First-principles data

Crystal & Space group & Method & Remark & Result \\
\hline
C4 Hf2 Si1 Ti1 & #156 & hybrid DFT (HSE06) & - & volume of the unit cell (Z = 1) 110.3 Å³ \\
Al1 Cr2 S4 & #227 & DFT (r2SCAN) & - & volume of the unit cell 1013 Å³; number of formula units Z 8 \\
Pd1 Zn2 Zr3 & #123 & hybrid DFT (HSE06) & - & volume of the unit cell (Z = 1) 110.9 Å³ \\
ZrTa2Al4 & I4/mmm & EAM (force field) & - & volume of the unit cell (Z = 2) 256.6 Å³ \\
In1 Mn1 Te3 Y1 & #11 & r2SCAN+rVV10 & - & volume of the unit cell (12 atoms) 395.2 Å³ \\
Br2 F4 K2 Tc1 & #12 & DFT (r2SCAN) & - & volume of the unit cell 385.0 Å³; number of atoms in the cell 18 \\
Ag2 Ce1 N2 & #164 & TM & - & volume of the unit cell 74.14 Å³; number of formula units Z 1 \\
Co3 Si1 & #194 & DFT (r2SCAN) & - & volume of the unit cell (8 atoms) 84.64 Å³ \\
Ba4SbBr5 & C2/m & hybrid DFT (HSE06) & - & volume of the unit cell (Z = 2) 821.3 Å³ \\
Al3 Ir1 Ni1 Pd1 Zr3 & #174 & PET-OMat-S (machine-learned potential) & - & volume of the unit cell 154.7 Å³; number of formula units Z 1; volume per atom 17.19 Å³ \\
Ba1 Nb2 O12 Pb3 Ti2 & #107 & DFT (PBEsol) & - & volume of the unit cell 509.9 Å³; number of atoms in the cell 40; volume per atom 12.75 Å³ \\
CdZn4SSe4 & I-4m2 & DFT (r2SCAN) & - & volume of the unit cell 463.5 Å³; number of formula units Z 2 \\
As2 Bi1 La4 Te1 & #65 & DFT (PBEsol) & - & volume of the unit cell 500.1 Å³; number of formula units Z 2; volume per atom 31.25 Å³ \\
NbOI2 & C2/m & HSE06+D3 & - & volume of the unit cell 437.3 Å³; number of atoms in the cell 16 \\
Ag3 Cu1 Mo2 Pd10 & #38 & DFT (PBEsol) & doubtful: it relaxed to a cell whose proportions differ from the given one's by over 8% & volume of the unit cell (Z = 2) 472.8 Å³; volume per atom 14.78 Å³ \\
Cl4 F1 Ga1 K2 & #123 & r2SCAN+rVV10 & - & volume of the unit cell (Z = 1) 196.6 Å³ \\